First-principles data

compound & space group & theory & energy cost of the most favourable interchange of two atoms of different species [eV] \\
\hline
Cu3Al & Pmmn & r2SCAN & 0.52 \\
RbAg2Te2 & P21/m & r2SCAN+rVV10 & 1.08 \\
L12 HfIr₃ & - & r2SCAN & 3.20 \\
orthorhombic Y₂Te₅ & Cmcm & r2SCAN & 1.56 \\
cubic rhenium monosilicide & P2₁3 & r2SCAN & 1.68 \\